{"compound": "ZrSnS4", "system": "neutral S on the Sn site (S_Sn) in a sheet, 36-atom cell", "method": "HSE06", "height between the outermost atoms [Å]": 3.221, "mean outward shift of the defect site's first shell of neighbours [Å]": -0.030, "largest shift of a host atom [Å]": 0.296}